DFT results

Within DFT-HSE06, a Zr_C center in Si2(CN2)N2 (Aea2, No. 41) is found to have a zero phonon line (electron capture at charge +1) of 3.99 eV, a relaxation energy (electron capture at charge +1) of 1.17 eV, an emission peak if radiative (electron capture at charge +1) of 2.82 eV and an emission width at 300 K (electron capture at charge +1) of 0.73 eV.

Hf4Co4Ge7 (I4/mmm) was studied in DFT-r2SCAN (remark: metallic, and in good metals electrons carry most of the heat), where its bulk over shear modulus equals 1.67, its longitudinal sound speed equals 5.35 km/s, its transverse sound speed equals 3.09 km/s, its mean sound speed equals 3.43 km/s, its Debye temperature equals 416 K and its minimum lattice thermal conductivity equals 1.1 W/(m K).

Within r2SCAN + SOC, hole carriers in CaNb2F12 (C2, No. 5) (remark: The holes are so heavy that they may hop rather than move in bands, which the calculation assumes) is found to have a Seebeck coefficient at 300 K (doping 1e+18 per cm³) of 867 μV/K, a Seebeck coefficient at 300 K (doping 1e+19 per cm³) of 669 μV/K, a Seebeck coefficient at 300 K (doping 1e+20 per cm³) of 470 μV/K and a Seebeck coefficient at 300 K (doping 1e+21 per cm³) of 274 μV/K.

BiAlCl6 (R-3, No. 148) was studied in HSE06+BSE, where its binding energy of the lowest direct exciton equals 0.705 eV, its energy of the lowest bright exciton equals 3.740 eV, its onset of strong absorption (10 per μm) equals 3.608 eV, its reflectance at 589 nm equals 15.11 % and its refractive index at 589 nm equals 2.272.

Within DFT-r2SCAN, ordered Ba2.5Sr0.5Pd2 (C2/m, No. 12) is found to have a bulk modulus of 19 GPa.

Within DFT-r2SCAN, MnRuIr6 (P-6m2, No. 187) is found to have an elastic constant (C11) of 574 GPa, an elastic constant (C12) of 199 GPa, an elastic constant (C13) of 197 GPa, an elastic constant (C33) of 606 GPa and an elastic constant (C44) of 119 GPa.

aluminium antimonide (AlSb) (Pbam, No. 55) (temperature: 300) was studied in r2SCAN+rVV10, where its lattice thermal conductivity along c at 300 K by the Boltzmann equation in r2SCAN equals 24.80 W/(m K). In the lab, AlSb (zincblende, F-43m) shows a thermal conductivity of 0.56 W/(cm K) (polycrystal, 300 K, large grain).

A Li_Ca center in dicalcium hexaborate (Ca2B6O11) (P21/c, No. 14) (on the 4e position, fractional coordinates 0.42, 0.16, 0.64) was studied in r2SCAN with HSE06 band edges (remark: further charges may be stable), where its unpaired electrons (charge 0) equals 1 and its unpaired electrons (charge -1) equals 0.00.

Within DFT-r2SCAN, Ti2GeWN6 (P21/c, No. 14) is found to have a density of 6.32 g/cm³ and a cohesive energy of 5.82 eV/atom.

Within r2SCAN+rVV10, Co2MnSi(110) [Fm-3m] on MnPt(110) [P4/mmm] is found to have a work of separation of 4.07 J/m², a shortest distance across of 2.33 Å and a contact potential of 0.20 eV.

Within DFT (LDA), C14 zirconium dialuminide (P63/mmc, No. 194) is found to have a volume of 16.9 Å³/atom.

Na3TlNp2Te6 (C2/m, No. 12) was studied in r2SCAN+rVV10, where its sizes of spin moments (with spin-orbit coupling, Np) equals 3.13 μB.